First-principles data

With PET-MAD, harmonic, on a structure that the potential relaxed and DFT didn't, we obtain for ordered ScSn0.5Ge0.5 (C2/m) a MLIP ratio of the top to the bottom of the first phonon gap (1 if gapless) of 1, a zero-point energy from a machine-learned potential of 30.6 meV atom⁻¹ and a harmonic lattice entropy at 298 K from ML force field phonons of 66.8 J/(mol K).